Simulation summary

1. DyRuGa3 (Pm-3m): DFT-r2SCAN plasma energy 3.55 eV, rms electron group velocity at EF 4.96 ×10⁵ m/s, product of electrical resistivity ρ and carrier mean free path λ 20.9 ×10⁻¹⁶ Ω m²
2. hexagonal-diamond Ge (P63/mmc), at 600 K: DFT-r2SCAN lattice thermal conductivity along the a axis 24 W/m-K, lattice thermal conductivity along the b axis 24 W/m-K, κL along c 21 W/m-K
3. HfSnSe2Te2 (Cm): r2SCAN+D3(BJ) DOS within ~0.2 eV of EF 0.195 states/eV per atom, arithmetic mean of the Voigt and Reuss shear moduli 14.93 GPa, Young's modulus (Voigt–Reuss–Hill average) 37.69 GPa, Poisson's ratio (Voigt–Reuss–Hill average) 0.262
4. LaPrBr5 (P21/m): r2SCAN+rVV10 CBM effective mass 2.30 m_0
5. Sr3Nb2MoO9 (P-3m1): r2SCAN+U d ln M/d ln V 0.83, bulk modulus B 177 GPa
6. lanthanum palladium germanide (La2Pd6Ge) (C2/m): DFT-r2SCAN real dielectric function ε1(633 nm) -0.78, imaginary permittivity ε″ at 633 nm 17
7. lanthanum zinc platinum oxide (La2ZnPtO6) (P21/c), substitutional iron on the zinc site: r2SCAN with HSE06 band edges (remark: further charges may be stable) donor level (+/0) above Ev 2.15 eV, donor level (+/0) below Ec 1.19 eV, transition level (0/2-) above Ev 2.88 eV, transition level (0/2-) below Ec 0.47 eV
8. KLiCdSe2 (C2/m): r2SCAN50+SOC calculated bandgap 4.71 eV
9. CsRb5BaSi8O20 (Pc): DFT-r2SCAN calculated bandgap 4.96 eV
10. NaHCl2 (R-3m): DFT-r2SCAN distance to the convex hull 28 meV/atom, cohesive energy of the solid 2.82 eV per atom, mass density 1.73 g/cc
11. NdDy2In3Se6 (C2/m): DFT-HSE06 (remark: 4f levels left out) calculated smallest direct gap 1.59 eV
12. BaCaTaNbO6 (F-43m), +2% uniaxial strain along [001]: AM05 DOS within ~0.2 eV of EF 0.260 states/eV per atom
13. magnesium niobium oxide (MgNb2O6) (Pbcn): r2SCAN, Reuss's bound at 300 K bulk modulus in the Reuss approximation at T = 300 K from the r2SCAN meta-GGA 143.4 GPa
14. Al2NP (R3m), at p = 7.5 GPa: revTPSS mean atomic volume 14.2 Å³ per atom
15. La2Au2In3 (C2/m): DFT-r2SCAN real dielectric function ε1(633 nm) -5.9, imaginary permittivity ε″ at 633 nm 19
16. strontium palladium fluoride (SrPdF5) (C2/c): DFT-r2SCAN mean vibrational wavenumber of the Sr sublattice 139 1/cm, mean vibrational wavenumber of the Pd sublattice 233 1/cm, mean vibrational wavenumber of the F sublattice 267 1/cm